Calculated properties

DFT-r2SCAN gives the calcium tungsten oxide Ca2WO5 [#5] (temperature: 300 K) a cubic forces at classical thermal displacements percent of harmonic of 15, a four phonon percent of heat carrying phonons scattering of 10 and a tunnelling percent of conductivity of 5.

r2SCAN+rVV10 predicts that InS [P63/mmc] (at 300 K) has a cubic forces at classical thermal displacements percent of harmonic of 19, a four phonon percent of heat carrying phonons scattering of 16 and a tunnelling percent of conductivity of 0.00.

DFT-r2SCAN gives the barium copper tantalum oxide Ba2CuTaO6 [#225] (temperature: 600 K) a cubic forces at classical thermal displacements percent of harmonic of 24, a four phonon percent of heat carrying phonons scattering of 10 and a tunnelling percent of conductivity of 11.

DFT-r2SCAN predicts that NbCaSi2O7 [#5] (temperature: 300 K) has a cubic forces at classical thermal displacements percent of harmonic of 14, a four phonon percent of heat carrying phonons scattering of 14 and a tunnelling percent of conductivity of 10.